Calculated properties

Crystal & Symmetry & Functional & Remark & Total magnetic moment [μB per formula unit] \\
\hline
Sc2TiB5 & Cmcm & r2SCAN & - & 0.00 \\
IrMoSb4C6O6F26 & P1 & r²SCAN+rVV10 & the magnetic order is undecided & 1.00 \\
NbMn2 & I4/mmm & r²SCAN+rVV10 & - & 0.00 \\
PaSbO4 & C2/c & r2SCAN & - & 0.00 \\
Ho2Fe2Si2C & C2/m & r²SCAN+rVV10 & 4f moments left out & 0.00 \\
Fe5PtPdNi3 & Amm2 & HSE12s & another spin order may be lower & 19.12 \\
Cs2BiF7 & Fmm2 & r²SCAN+rVV10 & - & 0.00 \\
Zr4NiZn & I422 & r2SCAN & - & 0.00 \\
Ni8CuAu3 & P-6m2 & GAM & doubtful; another spin order may be lower & 4.31 \\
SrZr2CN2 & R-3m & r2SCAN & - & 0.00 \\
LiGe2As3 & Cc & HSE06 & - & 0.00 \\
V4In2O9 & C2/m & PBE+U & another spin order may be lower & 4.00 \\
MgZn7Pd4O12 & P-4m2 & r2SCAN & - & 0.00 \\
CaMg2GaN3 & R3m & r2SCAN & - & 0.00 \\
MoNi4 & R-3m & r2SCAN & another spin order may be lower & 2.62 \\
KCa2Y2ZrSb2Te2Cl & P4/nmm & LDA & - & 0.00 \\
PtIrF8 & P2 & r2SCAN & - & 1.0 \\
FeCoB2 & I-4m2 & r2SCAN & - & 1.81 \\
Zr2Ti2N3 & R-3m & r2SCAN & - & 0.00 \\
SrCu2SiS4 & I-42m & r²SCAN+rVV10 & - & 0.00 \\
inverse Heusler Mn2RuSi & F-43m & r2SCAN & - & 2.0 \\
Rb2AgHoF6 & P4/mcc & mBEEF & another spin order may be lower & 4.0 \\
TiNi6Zn & P-6m2 & r2SCAN & another spin order may be lower & 0.86 \\
Hf2ZrN & R-3m & r2SCAN & - & 0.00 \\